Simulation summary

Zr6FeIn2 (No. 189) | r2SCAN meta-GGA (remark: metallic, and in good metals electrons carry most of the heat) | K/G: 2.03 | compressional wave velocity: 4.78 km s⁻¹ | transverse sound velocity: 2.61 km s⁻¹ | average acoustic velocity: 2.91 km s⁻¹ | TD: 310 K | κ_min: 0.71 W/(m·K)
Sc4Pt4Sb3Te (No. 215), spin-orbit: if heavy | Eliashberg theory (on r2SCAN's linear response, with PBEsol's spin-orbit correction) | intrinsic coherence length ξ0 (r²SCAN, SOC-corrected where applicable): 50 nm | r2SCAN pairing gap variation over the Fermi surface, with spin-orbit correction if any: 61 % | λ⟨ω²⟩: 162 meV²
NiRhBi2 (No. 164) | r2SCAN meta-GGA | atomic volume: 20 Å³ per atom
Nb4N5 (No. 87), +1.6% biaxial strain in the (001) plane | DFT (PBEsol) | mean density of states in a window of roughly ±0.2 eV centred on EF: 0.237 states/eV per atom | E_strained − E_unstrained: 10.60 meV atom⁻¹ | average of the two in-plane principal stresses (tension taken as positive): 9.105 GPa
K2EuBe2F8 (No. 166) | r2SCAN meta-GGA | distance to the convex hull: 0.0 meV atom⁻¹ | cohesive energy of the solid: 4.99 eV per atom | density ρ: 3.90 g/cc
VCo3Zn2 (No. 123) | DFT (PBEsol) | single-crystal elastic constant C33: 269.9 GPa | single-crystal elastic constant C44: 111.4 GPa | Poisson's ratio (Voigt–Reuss–Hill average): 0.319 | polycrystalline longitudinal sound velocity: 6.014 km s⁻¹ | shear sound speed (polycrystalline): 3.103 km s⁻¹ | Debye temperature (elastic): 460.8 K
VCrWO6 (P42/mnm), random alloy | r2SCAN+U | formation energy from the elements: -2.4 eV per atom
BaSrAg4Al2 (No. 38), 1 + 1 superlattice | WC (remark: doubtful: it includes the strain energy of another functional's geometry) | formation energy from the elements: -0.2 eV per atom
NaEu(CO3)2 (Pmc21) | r2SCAN meta-GGA | saturation magnetization: 0.62 T
ErScZr2Ru4 (No. 99) | r2SCAN meta-GGA | bulk modulus: 167 GPa
RbAlVF6 (No. 74) | r2SCAN+U | distance to the convex hull: 0.0 meV atom⁻¹ | density ρ: 3.58 g/cc
Lu3Pd5 (No. 63) | r2SCAN meta-GGA | minimum Lu–Pd interatomic distance: 2.74 Å | distance between nearest palladium atoms: 2.77 Å